{"compound": "Cr2(SO4)3", "space_group": "R-3", "method": "vdW-DF3-opt2", "spin magnetic moment of Cr [Bohr magnetons]": 2.36}
{"compound": "Sr2SnAs2", "space_group": "P4/mbm", "method": "r2SCAN+rVV10", "interband part of Im ε(ω) at a photon energy of 0.5 eV": 36, "interband part of Im ε(ω) at a photon energy of 0.75 eV": 21, "interband part of Im ε(ω) at a photon energy of 1 eV": 17, "interband part of Im ε(ω) at a photon energy of 1.25 eV": 14, "interband part of Im ε(ω) at a photon energy of 1.5 eV": 14, "interband part of Im ε(ω) at a photon energy of 2 eV": 13}